Calculated properties

1. C2N2Te3 (Pnma), +3.6% biaxial strain in the (100) plane: r²SCAN+D3(BJ) (remark: doubtful) orientationally averaged effective hole mass (harmonic average) 1.553 m₀
2. chalcopyrite ZnGeP2, Sn substituting for P: r²SCAN, against HSE06's band edges acceptor ionisation energy (E_A − E_V) 0.93 eV, deepest defect level measured from the nearest band edge 0.93 eV, defect emission peak energy 0.78 eV, classical barrier for nonradiative carrier capture 0.85 eV
3. FeSi (Pm-3m): DFT (r2SCAN) scattering efficiency of the strongest Raman-active phonon 0 ×10⁻⁹ per cm per sr, Raman scattering efficiency integrated over the whole spectrum 0 ×10⁻⁹ per cm per sr
4. C5Si3 (Pm): DFT (r2SCAN) lowest ω_opt(Γ) (< 0 if imaginary) 281.1 cm^-1
5. AgAlTeS(101) slab (I2_12_12_1), Te termination above Al, from the bulk band edges: r²SCAN+rVV10 E_vac − E_VBM 5.64 eV
6. C8H13CdCl2N5O4 (P-1), Cl vacancy, site 2i at 0.49 0.65 0.1: r²SCAN+rVV10 with HSE06 band edges zero-phonon line for hole capture in charge state -1 2.63 eV, d_FC (hole capture, initial charge state -1) 1.27 eV, mean phonon energy E_ph for capture of a hole by the -1 charge state 44 meV, classical hole capture barrier from the configuration coordinate diagram (initial charge -1) 0.37 eV, luminescence band maximum for radiative capture of a hole by the defect with charge -1 1.37 eV, FWHM at room temperature of the luminescence from hole capture by a centre of charge -1 0.67 eV
7. TiCoBi (F-43m): DFT (r2SCAN) G-modulus 62.2 GPa, modulus of elasticity 162 GPa, ν 0.30, density 9.77 g/cm3, hydrostatic bulk modulus 136 GPa, universal elastic anisotropy index 0.33
8. HgO (P3221): r²SCAN + SOC intrinsic σ/τ at 900 K 0.0011 ×10¹⁸ per Ω m s